First-principles data

r2SCAN+U predicts that monoclinic palladium(II) selenate in C2/c, No. 15 has a κph,a (300 K, r2SCAN+U BTE) of 6.75 W/mK, a r2SCAN+U phonon thermal conductivity in the b direction at 300 K from the Boltzmann transport equation of 1.96 W/mK, a c-axis lattice thermal conductivity at 300 K from the Boltzmann transport equation with r2SCAN+U of 6.66 W/mK, a lattice thermal conductivity along the most conductive direction at 300 K (BTE, r2SCAN+U) of 7.80 W/mK, a Λ50 (r2SCAN+U phonon BTE, 300 K) of 22.9 nm and an average lattice thermal conductivity of the isotopically pure crystal at 300 K (BTE, r2SCAN+U) of 5.06 W/mK.